## ordered W0.5Mo0.5S2 in Pmma, temperature: 300, carriers: electrons, doping: 19
r²SCAN results
share of polar phonons in the pure crystal's scattering of electrons at 300 K: 46 %
rate at which polar phonons scatter electrons in the pure crystal at 300 K: 0.5 per ps
electrons' deformation potential: 2.2 eV
electronic permittivity, as AMSET was given it: 11.2